Ba4Au3Al (Pmm2) by DFT (r2SCAN) -> stiffness matrix element C44 13.1 GPa, stiffness matrix element C55 12.0 GPa, stiffness matrix element C66 11.3 GPa
diindium pentatelluride(I) by r2SCAN+rVV10 and r2SCAN -> stiffness matrix element C11 48.7 GPa, stiffness matrix element C12 13.6 GPa, stiffness matrix element C13 11.2 GPa, stiffness matrix element C22 32.2 GPa, stiffness matrix element C23 9.1 GPa, stiffness matrix element C33 28.2 GPa
Li2Mn(SO4)2 (P21/c) by r2SCAN+U -> stiffness matrix element C44 40.6 GPa, stiffness matrix element C55 22.7 GPa, stiffness matrix element C66 25.1 GPa, stiffness matrix element C15 3.0 GPa, stiffness matrix element C25 0.2 GPa, stiffness matrix element C35 -1.8 GPa
C₆H₉ClN₂O₆S (P2₁) by r2SCAN+rVV10 -> stiffness matrix element C44 11.8 GPa, stiffness matrix element C55 8.0 GPa, stiffness matrix element C66 12.6 GPa, stiffness matrix element C15 -4.3 GPa, stiffness matrix element C25 0.7 GPa, stiffness matrix element C35 -4.4 GPa
C₇H₃OClF₂ (P-1) by r2SCAN+rVV10 -> stiffness matrix element C45 0.0 GPa, stiffness matrix element C46 0.1 GPa, stiffness matrix element C56 -1.8 GPa
C13H23BN2 (P21) by r2SCAN+rVV10 -> stiffness matrix element C11 30.2 GPa, stiffness matrix element C12 4.4 GPa, stiffness matrix element C13 7.2 GPa, stiffness matrix element C22 20.3 GPa, stiffness matrix element C23 9.4 GPa, stiffness matrix element C33 26.4 GPa
calcium ruthenium silicide (CaRuSi₂) (P2₁/m) by DFT (r2SCAN) -> stiffness matrix element C44 65.7 GPa, stiffness matrix element C55 44.3 GPa, stiffness matrix element C66 65.7 GPa, stiffness matrix element C15 -5.2 GPa, stiffness matrix element C25 12.9 GPa, stiffness matrix element C35 -9.4 GPa
thallium zirconium fluoride (Tl₃ZrF₇) (R3m) by DFT (r2SCAN) -> stiffness matrix element C11 51.5 GPa, stiffness matrix element C12 23.6 GPa, stiffness matrix element C13 18.5 GPa, stiffness matrix element C33 59.8 GPa, stiffness matrix element C44 5.0 GPa, stiffness matrix element C14 2.6 GPa
gadolinium scandate (R-3) by DFT (r2SCAN) -> stiffness matrix element C11 276 GPa, stiffness matrix element C12 142 GPa, stiffness matrix element C13 102 GPa, stiffness matrix element C33 209 GPa, stiffness matrix element C44 68.0 GPa, stiffness matrix element C14 8.1 GPa
Sc-Mg-Pd compound Sc₄Mg₃Pd (P4/mmm) by DFT (r2SCAN) -> stiffness matrix element C11 95.0 GPa, stiffness matrix element C12 46.5 GPa, stiffness matrix element C13 52.6 GPa, stiffness matrix element C33 60.2 GPa, stiffness matrix element C44 47.2 GPa, stiffness matrix element C66 44.1 GPa
Ga₃AsTe₂Se (Cm) by r2SCAN+rVV10 and r2SCAN -> stiffness matrix element C44 30.1 GPa, stiffness matrix element C55 27.6 GPa, stiffness matrix element C66 18.3 GPa, stiffness matrix element C15 -7.6 GPa, stiffness matrix element C25 5.5 GPa, stiffness matrix element C35 -11.8 GPa
Hg₃H₂As₂O₈ (C2/c) by r2SCAN+rVV10 -> stiffness matrix element C44 11.3 GPa, stiffness matrix element C55 18.7 GPa, stiffness matrix element C66 19.3 GPa, stiffness matrix element C15 0.5 GPa, stiffness matrix element C25 2.3 GPa, stiffness matrix element C35 -15.0 GPa
YLaS₂F₂ (P4mm) by DFT (r2SCAN) -> stiffness matrix element C11 172 GPa, stiffness matrix element C12 70.2 GPa, stiffness matrix element C13 77.2 GPa, stiffness matrix element C33 157 GPa, stiffness matrix element C44 49.5 GPa, stiffness matrix element C66 64.1 GPa
titanium cobalt boride (Ti₂CoB₂) (Cmmm) by DFT (r2SCAN) -> stiffness matrix element C11 492 GPa, stiffness matrix element C12 72.2 GPa, stiffness matrix element C13 118 GPa, stiffness matrix element C22 385 GPa, stiffness matrix element C23 129 GPa, stiffness matrix element C33 368 GPa
Sr-Ca-Mg compound Sr₂Ca₃Mg₃ (Immm) by DFT (r2SCAN) -> stiffness matrix element C11 26.6 GPa, stiffness matrix element C12 11.9 GPa, stiffness matrix element C13 19.4 GPa, stiffness matrix element C22 36.0 GPa, stiffness matrix element C23 10.2 GPa, stiffness matrix element C33 25.8 GPa
Hf-Mo-Cr compound Hf₂MoCr₃ (R-3m) by DFT (r2SCAN) -> stiffness matrix element C11 180 GPa, stiffness matrix element C12 59.8 GPa, stiffness matrix element C13 69.0 GPa, stiffness matrix element C33 226 GPa, stiffness matrix element C44 55.9 GPa, stiffness matrix element C14 2.2 GPa
scandium hafnium tantalum nitride (Sc₃Hf₂TaN₆) (C2/m) by DFT (r2SCAN) -> stiffness matrix element C46 22.5 GPa
Mo₄La₃O₁₆F (P-1) by DFT (r2SCAN) -> stiffness matrix element C24 -4.9 GPa, stiffness matrix element C25 -1.7 GPa, stiffness matrix element C26 4.6 GPa, stiffness matrix element C34 8.0 GPa, stiffness matrix element C35 5.9 GPa, stiffness matrix element C36 -0.1 GPa
SnP₂Se₃S₃ (R3) by r2SCAN+rVV10 -> stiffness matrix element C11 80.2 GPa, stiffness matrix element C12 18.5 GPa, stiffness matrix element C13 2.4 GPa, stiffness matrix element C33 30.6 GPa, stiffness matrix element C44 6.8 GPa, stiffness matrix element C14 -0.4 GPa
Zr-Mn-Fe compound ZrMnFe (Amm2) by DFT (r2SCAN) -> stiffness matrix element C11 213 GPa, stiffness matrix element C12 61.4 GPa, stiffness matrix element C13 49.0 GPa, stiffness matrix element C22 209 GPa, stiffness matrix element C23 50.3 GPa, stiffness matrix element C33 216 GPa
CuMnF6 (R-3) by r2SCAN+U -> stiffness matrix element C15 -3.6 GPa
gallium aluminum antimonide (GaAlSb₂) (P-4m2) by r2SCAN+rVV10 and r2SCAN -> stiffness matrix element C11 107 GPa, stiffness matrix element C12 22.0 GPa, stiffness matrix element C13 41.2 GPa, stiffness matrix element C33 87.8 GPa, stiffness matrix element C44 42.3 GPa, stiffness matrix element C66 23.4 GPa
C₁₈H₁₂Br₅Fe₂N₆S₆ (R3) by r2SCAN+rVV10 -> stiffness matrix element C11 21.9 GPa, stiffness matrix element C12 10.7 GPa, stiffness matrix element C13 10.2 GPa, stiffness matrix element C33 18.4 GPa, stiffness matrix element C44 7.8 GPa, stiffness matrix element C14 -0.7 GPa
La-Co-Ir-Au compound La₆CoIr₂Au (R3) by DFT (r2SCAN) -> stiffness matrix element C15 4.6 GPa